Ca2LaZn9 (space group R-3m, #166) by r²SCAN => reflectivity at 450 nm 63 %, reflectivity at 550 nm 73 %, reflectivity at 633 nm 74 %, reflectivity at 650 nm 74 %
ordered Ga0.2Al0.8As0.4Sb0.6 (space group I-4m2, #119), (100) slab, film thickness 6.3 Å by HSE06 => surface ionisation energy 5.25 eV